Compound; Symmetry; System; Theory; Remark; Result
NiAs-type ScTe; -; +2.25% [11̄00]/[112̄0] shear strain; HSE06 hybrid DFT; doubtful; avg. Fermi velocity vF 5.101 10⁵ m/s
L10 CuAu; P4/mmm, #123; -2.4% axial strain in the [001] direction; revTPSS; doubtful; avg. Fermi velocity vF 9.540 10⁵ m/s
Al₂PtEu; R3m, #160; -; DFT (PBEsol); -; "avg. Fermi velocity vF 1.957 10⁵ m/s; spin polarization around the Fermi energy 65.11 %; arithmetic mean of the Voigt and Reuss shear moduli 39.27 GPa; E_VRH 99.78 GPa; maximum site-projected spin moment 6.734 μ_B; energy difference ΔE with respect to the Cmcm phase 107.1 meV per atom"
HfPt2Zn; P4/mmm; -; DFT-LDA; doubtful; avg. Fermi velocity vF 4.430 10⁵ m/s
Pd3Cu; Pm-3m; -; rev-vdW-DF2; doubtful; avg. Fermi velocity vF 3.161 10⁵ m/s
GaMo₂Ti; P4/mmm, #123; -; DFT (PBEsol); doubtful; avg. Fermi velocity vF 5.146 10⁵ m/s
NiPdAgIn; Pmmm; -; r2SCAN meta-GGA; doubtful; avg. Fermi velocity vF 5.021 10⁵ m/s
La₃Ca; P6̄m2, #187; -; HSE06 hybrid DFT; doubtful; avg. Fermi velocity vF 2.223 10⁵ m/s